Simulation summary

Pd₂ZrIn (space group #225)
functional: DFT-r2SCAN
most intense Raman peak: 70 1/cm

Cu₂Ga₂TeS₃ (space group #5)
functional: DFT-r2SCAN
electron Fröhlich parameter αe: 0.198
e⁻ polaron binding energy: 7.4 meV
polaronic electron mass: 0.16 mₑ
Fröhlich polaron coupling constant for holes: 0.376
E_bind of the hole polaron: 14 meV
average longitudinal optical (LO) phonon energy: 37 meV